Calculated properties

According to DFT (r2SCAN), Pd₃MgSc₂ in P3̄m1, trigonal has a mean net atomic charge of Sc from Bader analysis of 1.61 e, a mean net atomic charge of Mg from Bader analysis of 1.56 e and a mean net atomic charge of Pd from Bader analysis of -1.59 e.
According to r2SCAN+rVV10, SrMo₂O₁₁Se₂ in P1̄, triclinic has a mean net atomic charge of Sr from Bader analysis of 1.71 e, a mean net atomic charge of Mo from Bader analysis of 2.80 e, a mean net atomic charge of Se from Bader analysis of 2.12 e and a mean net atomic charge of O from Bader analysis of -1.05 e.
At the DFT (r2SCAN) level, NiCo₂Zr in Cmcm, orthorhombic shows a mean net atomic charge of Zr from Bader analysis of 1.54 e, a mean net atomic charge of Co from Bader analysis of -0.38 e and a mean net atomic charge of Ni from Bader analysis of -0.78 e.
According to DFT (r2SCAN), Ba3TiNb4O15 in Pc has a mean net atomic charge of Ba from Bader analysis of 1.63 e, a mean net atomic charge of Ti from Bader analysis of 2.32 e, a mean net atomic charge of Nb from Bader analysis of 2.87 e and a mean net atomic charge of O from Bader analysis of -1.25 e.
At the r2SCAN+rVV10 level, PtGe2Te2S2 in C2/m shows a mean net atomic charge of Pt from Bader analysis of -0.57 e, a mean net atomic charge of Ge from Bader analysis of 0.83 e, a mean net atomic charge of Te from Bader analysis of 0.22 e and a mean net atomic charge of S from Bader analysis of -0.77 e.
At the DFT (r2SCAN) level, Pt₁₂TaMg₃ in P4/mmm, tetragonal shows a mean net atomic charge of Mg from Bader analysis of 1.66 e, a mean net atomic charge of Ta from Bader analysis of 1.88 e and a mean net atomic charge of Pt from Bader analysis of -0.57 e.
At the r2SCAN+rVV10 level, YKGeSe₄ in P2₁, monoclinic shows a mean net atomic charge of K from Bader analysis of 0.84 e, a mean net atomic charge of Y from Bader analysis of 1.98 e, a mean net atomic charge of Ge from Bader analysis of 1.01 e and a mean net atomic charge of Se from Bader analysis of -0.96 e.
According to DFT (r2SCAN), Zn₂₂Zr in Fd3̄m, cubic has a mean net atomic charge of Zr from Bader analysis of 1.36 e and a mean net atomic charge of Zn from Bader analysis of -0.06 e.